compound	space group	theory	electron MFP at 300 K (r²SCAN, incl. SOC correction if any) [nm]	r2SCAN electron-phonon resistivity at 300 K, SOC-corrected where applicable [μΩ cm]	ρ(300 K) for 8 nm × 8 nm wire (r2SCAN, SOC-corrected where applicable) [μΩ cm]	Drude transport lifetime τ_tr at T = 300 K [fs]	resistivity anisotropy ρ_max/ρ_min (r2SCAN, with any spin-orbit correction)	r2SCAN electron-phonon resistivity at 300 K in the lowest-resistivity direction, including any SOC correction [μΩ cm]
Ta	Im-3m	the Boltzmann equation for a metal (on r²SCAN's electron-phonon coupling, with PBEsol's spin-orbit correction)	3.2	14.95	20.6	4.34	1.00	14.95